Calculated properties

When ZrGeO₄ (zirconium germanate) (space group I4₁/amd) is calculated with hybrid DFT (HSE06), the unit cell volume is 281.0 Å³ and the number of atoms in the cell is 24.
We ran MACE-MPA-0 (machine-learned potential) on CsSbS2 (space group R3m) and found that its unit cell volume (hexagonal axes) is 363.9 Å³ and its number of formula units Z is 3.
We ran PBE+D3(BJ) on Hf₃ZrS₈ (space group P2/m) and found that its unit cell volume is 259.9 Å³, its number of atoms in the cell is 12 and its volume per atom is 21.66 Å³.
When Ge3C (space group C2/m) is calculated with DFT (LDA), the unit cell volume is 258.3 Å³, the number of atoms in the cell is 16 and the volume per atom is 16.14 Å³.
When ZrInAl₂ (space group I4̄m2) is calculated with WC, the unit cell volume (Z = 2) is 149.4 Å³.
When WMo7N8 (space group P2/m) is calculated with SevenNet-0 (machine-learned potential), the unit cell volume is 163.5 Å³, the number of formula units Z is 1 and the volume per atom is 10.22 Å³.
We ran PET-MAD-S 1.6 (machine-learned potential) on ScLiHfSe₄ (space group Imma) and found that its unit cell volume is 675.7 Å³ and its number of atoms in the cell is 28.
We ran DFT (r2SCAN) on α-tin and found that its unit cell volume is 283.1 Å³, its number of atoms in the cell is 8 and its volume per atom is 35.39 Å³.
We ran BEEF-vdW on URuSb₂ (space group P4/nmm) (remark: doubtful) and found that its unit cell volume (Z = 2) is 182.1 Å³.
When YbRhAs (space group P6̄2m) is calculated with DFT (r2SCAN), the unit cell volume is 162.4 Å³ and the number of formula units Z is 3.
We ran r2SCAN+rVV10 on OsSbSe (space group P21/c) and found that its unit cell volume (12 atoms) is 242.6 Å³.
When Dy₂Ni₂Sn (space group P4/mbm) is calculated with DFT (r2SCAN), the unit cell volume is 194.6 Å³ and the number of formula units Z is 2.